First-principles data

When In<sub>6</sub>S<sub>7</sub> (P2<sub>1</sub>/m, #11) is calculated with r²SCAN with HSE06 band edges, the depth of the n-type pinning level below E<sub>C</sub> is 0.62 eV.
We ran r²SCAN with HSE06 band edges on X2-Lu<sub>2</sub>SiO<sub>5</sub> and found that its depth of the n-type pinning level below E<sub>C</sub> is 0.47 eV.